monoclinic Ca2ZnAl6 (C2/m) by r2SCAN -> resistivity–mean free path product along the worst axis 21.4 ×10⁻¹⁶ Ω m²
hexagonal Nb2V3Fe (P63/mmc) by r2SCAN -> resistivity–mean free path product along the worst axis 15.6 ×10⁻¹⁶ Ω m², charge-current spin polarization Pj -4 %
monoclinic Pt3Bi2Te2 (C2/m) by r2SCAN -> resistivity–mean free path product along the worst axis 23.6 ×10⁻¹⁶ Ω m²
Sr3Ag4Sn4 (Immm) by r2SCAN -> resistivity–mean free path product along the worst axis 29.6 ×10⁻¹⁶ Ω m²
LaY3B24 (Cmmm) by r2SCAN -> resistivity–mean free path product along the worst axis 21.6 ×10⁻¹⁶ Ω m²
orthorhombic Ti4Pd3Cu4 (Immm) by r2SCAN -> resistivity–mean free path product along the worst axis 117 ×10⁻¹⁶ Ω m²
tetragonal La2ScIr3Ge4 (P-4m2) by r2SCAN -> resistivity–mean free path product along the worst axis 37.4 ×10⁻¹⁶ Ω m²
Rh2PdAl8 (P-1) by r2SCAN -> resistivity–mean free path product along the worst axis 23.2 ×10⁻¹⁶ Ω m²
Ni2RhZnN (P4/mmm) by r2SCAN -> resistivity–mean free path product along the worst axis 9.90 ×10⁻¹⁶ Ω m²
orthorhombic Sr2Ca5Sn3N2 (Cmmm) by r2SCAN -> resistivity–mean free path product along the worst axis 878 ×10⁻¹⁶ Ω m²
Sr2Ru2As2N (C2/m) by r2SCAN -> resistivity–mean free path product along the worst axis 76.8 ×10⁻¹⁶ Ω m²
Ca2RhAgC (P4/mmm) by r2SCAN -> resistivity–mean free path product along the worst axis 55.9 ×10⁻¹⁶ Ω m²
tetragonal Ca2Pt7InP3 (I-4m2) by r2SCAN -> resistivity–mean free path product along the worst axis 161 ×10⁻¹⁶ Ω m²
NiRhAs6 (C2/m) by r2SCAN -> resistivity–mean free path product along the worst axis 41.5 ×10⁻¹⁶ Ω m²
orthorhombic YNb2Ru5B2 (Cmmm) by r2SCAN -> resistivity–mean free path product along the worst axis 32.3 ×10⁻¹⁶ Ω m²
tetragonal Eu4Sb2O (I4/mmm) by r²SCAN+rVV10 -> resistivity–mean free path product along the worst axis 466 ×10⁻¹⁶ Ω m², charge-current spin polarization Pj 100 %